First-principles data

AuPS4 (space group P-1, no. 2), hole transport / HSE06 + SOC / (PF/τ)_max (300 K): 4.5 ×10¹⁰ W/(m K² s) / (PF/τ)_max (600 K): 11 ×10¹⁰ W/(m K² s) / (PF/τ)_max (900 K): 16 ×10¹⁰ W/(m K² s)
BeP2 (space group P41212, no. 92), n-type conduction / HSE06 + SOC / (PF/τ)_max (300 K): 8.4 ×10¹⁰ W/(m K² s) / (PF/τ)_max (600 K): 17 ×10¹⁰ W/(m K² s) / (PF/τ)_max (900 K): 27 ×10¹⁰ W/(m K² s)
MgAgAs-type ErAuSn, hole transport / r2SCAN + SOC (remark: The undoped crystal's own electrons and holes change the coefficient by 10 μV/K or more up to 10²⁰ per cm³ at 300 K, up to 10²⁰ at 600 K and up to 10²⁰ at 900 K, and the second set's often at heavier doping and lower temperature too. Those values, of which some even have their sign reversed, hang on the overlap, and on giving electrons and holes the same relaxation time. r2SCAN can close a real gap. In the DFT code and without spin-orbit coupling, HSE06 gives these bands a gap of 0.20 eV) / (PF/τ)_max (300 K): 3.6 ×10¹⁰ W/(m K² s) / (PF/τ)_max (600 K): 11 ×10¹⁰ W/(m K² s) / (PF/τ)_max (900 K): 23 ×10¹⁰ W/(m K² s)
InSiTe3 (space group C2/m, no. 12), hole transport / HSE06 + SOC / max. power factor/τ (Seebeck magnitude ≥ 100 μV/K, T = 300 K): 8.9 ×10¹⁰ W/(m K² s)
SnTeSe4 (space group C2/m), holes / r2SCAN + SOC (remark: The undoped crystal's own electrons and holes change the coefficient by 10 μV/K or more up to 10¹⁸ per cm³ at 300 K, up to 10¹⁹ at 600 K and up to 10²⁰ at 900 K, and the second set's often at heavier doping and lower temperature too. Those values, of which some even have their sign reversed, hang on the gap, and on giving electrons and holes the same relaxation time. r2SCAN usually makes a gap too narrow. HSE06 gives these bands a gap of 0.47 eV) / max. power factor/τ (Seebeck magnitude ≥ 100 μV/K, T = 300 K): 13 ×10¹⁰ W/(m K² s)
LaZn2PN4 (space group I-42m, no. 121), n-type conduction / HSE06 + SOC / max. power factor/τ (Seebeck magnitude ≥ 100 μV/K, T = 300 K): 2.3 ×10¹⁰ W/(m K² s) / max. power factor/τ (Seebeck magnitude ≥ 100 μV/K, T = 600 K): 6.6 ×10¹⁰ W/(m K² s) / max. power factor/τ (Seebeck magnitude ≥ 100 μV/K, T = 900 K): 18 ×10¹⁰ W/(m K² s)
Ag2SiF6 (space group C2/m, no. 12), hole transport / r2SCAN + SOC (remark: The holes are so heavy that they may hop rather than move in bands, which the calculation assumes) / (PF/τ)_max (300 K): 8.4 ×10¹⁰ W/(m K² s) / (PF/τ)_max (600 K): 8.3 ×10¹⁰ W/(m K² s) / (PF/τ)_max (900 K): 7.3 ×10¹⁰ W/(m K² s)
CaYAlO4 (space group I4mm), electrons / r2SCAN + SOC / (PF/τ)_max (300 K): 3.3 ×10¹⁰ W/(m K² s) / (PF/τ)_max (600 K): 9.0 ×10¹⁰ W/(m K² s) / (PF/τ)_max (900 K): 16 ×10¹⁰ W/(m K² s)
BaAl4O7 (space group C2/c), holes / r2SCAN + SOC / (PF/τ)_max (300 K): 15 ×10¹⁰ W/(m K² s) / (PF/τ)_max (600 K): 20 ×10¹⁰ W/(m K² s) / (PF/τ)_max (900 K): 24 ×10¹⁰ W/(m K² s)
Ba2AgBi (space group Fm-3m, no. 225), hole transport / HSE06 + SOC / max. power factor/τ (Seebeck magnitude ≥ 100 μV/K, T = 300 K): 18 ×10¹⁰ W/(m K² s) / max. power factor/τ (Seebeck magnitude ≥ 100 μV/K, T = 600 K): 59 ×10¹⁰ W/(m K² s)
Cu2ZrTeSe2 (space group C2/m, no. 12), hole transport / r2SCAN + SOC (remark: The undoped crystal's own electrons and holes change the coefficient by 10 μV/K or more up to 10¹⁸ per cm³ at 300 K, up to 10¹⁹ at 600 K and up to 10²⁰ at 900 K, and the second set's often at heavier doping and lower temperature too. Those values hang on the gap, and on giving electrons and holes the same relaxation time. r2SCAN usually makes a gap too narrow. HSE06 gives these bands a gap of 0.57 eV) / (PF/τ)_max (300 K): 5.9 ×10¹⁰ W/(m K² s) / (PF/τ)_max (600 K): 11 ×10¹⁰ W/(m K² s) / (PF/τ)_max (900 K): 14 ×10¹⁰ W/(m K² s)
anti-K2NiF4-type Ba4Sb2O, n-type conduction / HSE06 + SOC / (PF/τ)_max (300 K): 2.4 ×10¹⁰ W/(m K² s) / (PF/τ)_max (600 K): 6.5 ×10¹⁰ W/(m K² s)
CuRhSnS4 (space group Imma, no. 74), hole transport / r2SCAN + SOC (remark: The undoped crystal's own electrons and holes change the coefficient by 10 μV/K or more up to 10¹⁸ per cm³ at 600 K and up to 10¹⁹ at 900 K, and the second set's often at heavier doping and lower temperature too. Those values, of which some even have their sign reversed, hang on the gap, and on giving electrons and holes the same relaxation time. r2SCAN usually makes a gap too narrow. HSE06 gives these bands a gap of 1.55 eV) / (PF/τ)_max (300 K): 11 ×10¹⁰ W/(m K² s) / (PF/τ)_max (600 K): 31 ×10¹⁰ W/(m K² s) / (PF/τ)_max (900 K): 43 ×10¹⁰ W/(m K² s)
Ba4YSbO8 (space group Cmmm), holes / HSE06 + SOC (remark: The holes are so heavy that they may hop rather than move in bands, which the calculation assumes) / (PF/τ)_max (300 K): 7.2 ×10¹⁰ W/(m K² s) / (PF/τ)_max (600 K): 10 ×10¹⁰ W/(m K² s) / (PF/τ)_max (900 K): 17 ×10¹⁰ W/(m K² s)
B2 TiFe, hole transport / HSE06 + SOC / (PF/τ)_max (300 K): 0.19 ×10¹⁰ W/(m K² s) / (PF/τ)_max (600 K): 1.6 ×10¹⁰ W/(m K² s) / (PF/τ)_max (900 K): 5.9 ×10¹⁰ W/(m K² s)
SrP (space group P-62m), electrons / HSE06 + SOC / max. power factor/τ (Seebeck magnitude ≥ 100 μV/K, T = 300 K): 4.7 ×10¹⁰ W/(m K² s) / max. power factor/τ (Seebeck magnitude ≥ 100 μV/K, T = 600 K): 27 ×10¹⁰ W/(m K² s)
ordered CdTe0.875Se0.125 (space group F-43m, no. 216), n-type conduction / HSE06 + SOC / (PF/τ)_max (300 K): 1.3 ×10¹⁰ W/(m K² s) / (PF/τ)_max (600 K): 3.4 ×10¹⁰ W/(m K² s) / (PF/τ)_max (900 K): 6.2 ×10¹⁰ W/(m K² s)
YInS3 (space group P21/m), electrons / HSE06 + SOC / (PF/τ)_max (300 K): 5.0 ×10¹⁰ W/(m K² s) / (PF/τ)_max (600 K): 14 ×10¹⁰ W/(m K² s) / (PF/τ)_max (900 K): 25 ×10¹⁰ W/(m K² s)
Mg2HfZrN4 (space group P2/m, no. 10), hole transport / HSE06 + SOC / (PF/τ)_max (300 K): 17 ×10¹⁰ W/(m K² s) / (PF/τ)_max (600 K): 46 ×10¹⁰ W/(m K² s) / (PF/τ)_max (900 K): 78 ×10¹⁰ W/(m K² s)
Ga3AsTe2Se (space group Cm, no. 8), n-type conduction / r2SCAN + SOC (remark: The undoped crystal's own electrons and holes change the coefficient by 10 μV/K or more up to 10¹⁸ per cm³ at 900 K, and the second set's often at heavier doping and lower temperature too. Those values hang on the gap, and on giving electrons and holes the same relaxation time. r2SCAN usually makes a gap too narrow. HSE06 gives these bands a gap of 1.31 eV) / (PF/τ)_max (300 K): 7.7 ×10¹⁰ W/(m K² s) / (PF/τ)_max (600 K): 25 ×10¹⁰ W/(m K² s) / (PF/τ)_max (900 K): 46 ×10¹⁰ W/(m K² s)
BeZnSi2P4 (space group I-4, no. 82), n-type conduction / r2SCAN + SOC / (PF/τ)_max (300 K): 13 ×10¹⁰ W/(m K² s) / (PF/τ)_max (600 K): 35 ×10¹⁰ W/(m K² s) / (PF/τ)_max (900 K): 63 ×10¹⁰ W/(m K² s)
K2AuBi (space group Cmcm, no. 63), n-type conduction / r2SCAN + SOC (remark: The undoped crystal's own electrons and holes change the coefficient by 10 μV/K or more up to 10¹⁸ per cm³ at 900 K, and the second set's often at heavier doping and lower temperature too. Those values hang on the gap, and on giving electrons and holes the same relaxation time. r2SCAN usually makes a gap too narrow. HSE06 gives these bands a gap of 1.28 eV) / (PF/τ)_max (300 K): 7.4 ×10¹⁰ W/(m K² s) / (PF/τ)_max (600 K): 26 ×10¹⁰ W/(m K² s) / (PF/τ)_max (900 K): 49 ×10¹⁰ W/(m K² s)
SrCaMgAs2 (space group Cmc21, no. 36), hole transport / HSE06 + SOC / max. power factor/τ (Seebeck magnitude ≥ 100 μV/K, T = 600 K): 9.0 ×10¹⁰ W/(m K² s) / max. power factor/τ (Seebeck magnitude ≥ 100 μV/K, T = 900 K): 19 ×10¹⁰ W/(m K² s)
C6H2KN3O7 (space group P21/m), holes / r2SCAN + SOC / (PF/τ)_max (300 K): 8.8 ×10¹⁰ W/(m K² s) / (PF/τ)_max (600 K): 13 ×10¹⁰ W/(m K² s) / (PF/τ)_max (900 K): 14 ×10¹⁰ W/(m K² s)